With r2SCAN, we obtain for monoclinic Zn2K4Rb2O5 [C2/m] a mean atoms-in-molecules (AIM) basin volume for Rb of 27.9 Å3, a mean atoms-in-molecules (AIM) basin volume for K of 20.3 Å3, a mean atoms-in-molecules (AIM) basin volume for Zn of 15.5 Å3 and a mean atoms-in-molecules (AIM) basin volume for O of 19.2 Å3. With r2SCAN+rVV10, we obtain for monoclinic C2H3BF4LiN [P2_1/c] an electric field gradient Vzz at Li of -0.112 ×10²¹ V/m², a quadrupole asymmetry parameter for lithium of 0.71, a modulus of the lithium nuclear quadrupole coupling e²Qq/h of 0.108 MHz, a highest zero-field quadrupole resonance frequency of the Li nuclei of 0.058 MHz, an electric field gradient Vzz at B of -0.38 ×10²¹ V/m² and a quadrupole asymmetry parameter for boron of 0.18. With r2SCAN, we obtain for tetragonal CuRu2Y3 [P4/mmm] an imaginary dielectric function ε2 (interband only) at 0.5 eV of 71, an imaginary dielectric function ε2 (interband only) at 0.75 eV of 50, an imaginary dielectric function ε2 (interband only) at 1 eV of 29, an imaginary dielectric function ε2 (interband only) at 1.25 eV of 23, an imaginary dielectric function ε2 (interband only) at 1.5 eV of 18 and an imaginary dielectric function ε2 (interband only) at 2 eV of 17. With r2SCAN+D3(BJ)-ATM, we obtain for tetragonal TiAg2MgS4 [I-4] (remark: doubtful) an electron effective mass m* of 1.23 m_e. Calculations on orthorhombic Sn2GeSiO8 [Imm2] with HISS yield a theoretical largest gap near EF of 5.296 eV and a theoretical electronic gap between occupied and empty levels of 5.296 eV. With PET-OMat-S (machine-learned potential), we obtain for tetragonal Ru4WV5 [P4/mmm] a polycrystalline shear modulus in the Voigt-Reuss-Hill approximation of 89.63 GPa, a Hill-averaged Young's modulus of 238.1 GPa, a stiffness matrix element C11 of 341.1 GPa, a stiffness matrix element C12 of 180.2 GPa, a stiffness matrix element C13 of 173.3 GPa and a stiffness matrix element C33 of 346.6 GPa. Calculations on triclinic PdHg2TlBr8 [P-1] with r2SCAN+rVV10 yield an electron effective mass me* at 3° from c of 1.2 m_e, a conduction-band effective mass at 12° from [110] of 7.8 m_e and a conduction-band effective mass at 20° from [1−10] of 19 m_e. Calculations on SrLa2BeO5 [Pna21] with r2SCAN yield a hull distance of 0.0 meV/atom, a cohesive energy of 6.48 eV atom⁻¹ and a D_calc of 6.31 g/cm3. Calculations on trigonal Pt2RhRu3 [P3m1] with PBEsol yield a formation energy per atom of 0.00 eV atom⁻¹. Calculations on Mn4Al13Si4 [F-43m] with r2SCAN yield a perceptual lightness L* of 78, an a* (CIELAB colour) of -1, a yellowness (b*) of -2 and a CIELAB chroma of 2. With r2SCAN, we obtain for monoclinic NbTaO5 [Cc] (remark: signs depend on the cell's orientation) a second-order non-linear optical coefficient d11 of 15.8 pm/V, a second-order non-linear optical coefficient d33 of -5.72 pm/V, a second-order non-linear optical coefficient d13 of -4.25 pm/V, a second-order non-linear optical coefficient d12 of 2.58 pm/V, a second-order non-linear optical coefficient d32 of -2.07 pm/V and a second-order non-linear optical coefficient d31 of -1.69 pm/V. With r2SCAN, we obtain for orthorhombic MoNbC [Fdd2] a shear modulus of 142 GPa, a Young's modulus (Y) of 364 GPa, a lateral contraction ratio ν of 0.28, a D_calc of 8.46 g/cm3, a bulk modulus of 273 GPa and an elastic anisotropy (universal index) of 0.06.